Simulation summary

crystal  symmetry  theory  electric field gradient V_zz at Sc [×10²¹ V/m²]  quadrupole asymmetry parameter for scandium  magnitude of the Sc quadrupole coupling constant [MHz]  maximum scandium nuclear quadrupole resonance (NQR) frequency [MHz]  electric field gradient V_zz at Rh [×10²¹ V/m²]  quadrupole asymmetry parameter for rhodium
ScRh4Sn6  I-42m, #121  r²SCAN  2.45  0.00  13.1  2.80  -3.57  0.59